Calculated properties

Formula, Symmetry, Functional, Result
Pd2I5Br, C2, r2SCAN+rVV10, cell volume 1013 Å³; number of formula units Z 4
In4Ni2CaSr, "Amm2, no. 38", r2SCAN, cell volume 357.3 Å³; number of formula units Z 2
Co6Ir3MoNb2, "Pmmm, no. 47", PBEsol, cell volume (12 atoms) 150.7 Å³
PbCdF6, "R-3, no. 148", LDA, cell volume (hexagonal axes) 336.7 Å³; number of atoms in the cell 24
TaS, "I41md, no. 109", HSE06, cell volume (Z = 4) 121.0 Å³; volume per atom 15.12 Å³
PdInAu, "R-3m, no. 166", MACE-MPA-0 (machine-learned potential), "cell volume (hexagonal axes, 18 atoms) 358.3 Å³"
Be8Co2MgSi, "I-42d, no. 122", r2SCAN, cell volume 422.4 Å³; number of atoms in the cell 48
WPCl, P-6m2, PBE+D3(BJ), cell volume (6 atoms) 101.3 Å³; volume per atom 16.88 Å³
GaInN2, "Pm, no. 6", GFN1-xTB (tight binding), cell volume 239.1 Å³; number of formula units Z 4
TaCl4, "P4/mcc, no. 124", MACE-MPA-0 (machine-learned potential), cell volume 284.0 Å³; number of formula units Z 2
Bi3ScSe6, "P21/m, no. 11", r2SCAN, cell volume 563.7 Å³; number of formula units Z 2
MgCdSSe, "Cm, no. 8", r2SCAN, cell volume 411.3 Å³; number of formula units Z 4
TiRu2VN4, "P3m1, no. 156", MACE-MPA-0 (machine-learned potential), cell volume (8 atoms) 75.15 Å³
Mo2TeSe3, "P3m1, no. 156", HSE06+D3, cell volume 118.7 Å³; number of atoms in the cell 6; volume per atom 19.78 Å³
Al3CuLa3Si2, "P-62m, no. 189", PET-OMat-S (machine-learned potential), cell volume 198.2 Å³; number of formula units Z 1; volume per atom 22.03 Å³
CdPO2F, "P21/m, no. 11", HSE06+D3, cell volume 142.9 Å³; number of formula units Z 2
ScMgAu4, P4/mmm, r2SCAN, cell volume (6 atoms) 108.2 Å³; volume per atom 18.04 Å³
Ga3Ge, "Fm-3m, no. 225", r2SCAN, cell volume 293.6 Å³; number of atoms in the cell 16
PtLa3, "P63/mmc, no. 194", PBEsol, cell volume (Z = 2) 220.1 Å³
GaSc3N4, "Pmmm, no. 47", PET-OMat-S (machine-learned potential), cell volume 89.33 Å³; number of formula units Z 1
Tl3TbAc2Te6, C2/m, r2SCAN+rVV10, cell volume 908.4 Å³; number of formula units Z 2; volume per atom 37.85 Å³
Al4MoTi, "Imma, no. 74", r2SCAN, cell volume 368.7 Å³; number of formula units Z 4
SnZrSrBaO6, "F-43m, no. 216", SevenNet-l3i5 (machine-learned potential), cell volume 586.9 Å³; number of formula units Z 4; volume per atom 14.67 Å³
NiCo2Mo2Si4, "P3m1, no. 156", MACE-MPA-0 (machine-learned potential), cell volume (9 atoms) 125.0 Å³
β-tin Si, -, AM05, cell volume (4 atoms) 59.83 Å³
Ir6AgPt, "P4/mmm, no. 123", HSE06, cell volume (8 atoms) 115.6 Å³
Sn2CdMgP4, "I-4, no. 82", r2SCAN, cell volume 403.5 Å³; number of formula units Z 2
GaRuSr2N, "P4/mmm, no. 123", r2SCAN, cell volume 109.9 Å³; number of formula units Z 1
Ni2Fe7, "P-3m1, no. 164", LDA, cell volume 95.94 Å³; number of atoms in the cell 9
MoSeS, "P-3m1, no. 164", PBE+D3(BJ), cell volume 221.5 Å³; number of atoms in the cell 12
rock-salt MgS, -, PBEsol, cell volume 138.9 Å³; number of atoms in the cell 8
Ba2P, "I4/mmm, no. 139", r2SCAN+SOC, cell volume 430.3 Å³; number of atoms in the cell 12